Computed values

zinc-blende AlP in F-43m (+2% uniaxial strain along [111]) was studied in DFT (PBEsol), where its unit-cell edge length a equals 5.497 Å, its density ρ equals 2.318 g/cc, its ⟨dNN⟩ equals 2.375 Å, its smallest first-neighbour distance of aluminum equals 2.375 Å, its maximum first-shell Al–neighbour separation r_max equals 2.397 Å and its ⟨ε⊥⟩ equals -0.428 %. When unstrained AlP (cubic, F-43m) is measured, the density is 2.4 g/cm³ (300 K). When unstrained AlP (sphalerite, F-43m) is measured, a = 5.451 Å (298 K).
NiCu3 in Pm-3m was studied in DFT (PBEsol), where its incompressibility equals 188 GPa.
Within r2SCAN meta-GGA, Th7Au3 in P63mc is found to have a density ρ of 12.41 g/cc, an E_compound − E_competing phases of -2 meV atom⁻¹, an energy of cohesion of 5.60 eV/atom and a D(EF) of 0.89 per eV per atom.
CaCuAs in P4/nmm was studied in r2SCAN meta-GGA, where its magnetic moment equals 0.00 μB/atom.
Within PET-MAD-S 1.6 (machine-learned potential), NbCu2Ir in P4/mmm is found to have an incompressibility of 184 GPa.
carbon (C) in Fd-3m (uniaxial strain ε = +1.6% along [001]) was studied in DFT (PBEsol), where its density ρ equals 3.519 g/cc, its ⟨dNN⟩ equals 1.544 Å, its smallest first-neighbour distance of carbon equals 1.544 Å, its maximum first-shell C–neighbour separation r_max equals 1.544 Å and its ⟨ε⊥⟩ equals -0.172 %. Measurements on unstrained C (cubic, Fd-3m) find a density of 3.51 g/cm³.
Within r2SCAN+rVV10, chalcopyrite CuBS2 is found to have a volume per atom of 13.9 Å3/atom.
HfRuNiSi2 in I-4m2 was studied in r2SCAN meta-GGA, where its lowest zone-center optical phonon frequency (negative if imaginary) equals 114.5 1/cm.